Computed values

When mobile holes (h⁺) in CdCl2 [R-3m] is calculated with HSE06 + SOC, the Seebeck coefficient α for a doping density of 1e+18/cm³ at 300 K is 790 μV/K, the Seebeck coefficient α for a doping density of 1e+19/cm³ at 300 K is 591 μV/K, the Seebeck coefficient α for a doping density of 1e+20/cm³ at 300 K is 393 μV/K and the Seebeck coefficient α for a doping density of 1e+21/cm³ at 300 K is 198 μV/K.